We ran r2SCAN+rVV10 on a self-trapped electron in Cu2CdGeTe3S in Cm (remark: no self-trapped carrier was found) and found that its self-trapping energy is 0.00 eV.
We ran DFT (r2SCAN) on a self-trapped hole polaron in NbO₄Sb in Pna2₁, No. 33 and found that its self-trapping energy is 0.43 eV, its trap level above the valence band edge is 1.34 eV, its energy cost of the lattice distortion is 0.91 eV and its activation energy for hopping is 0.14 eV.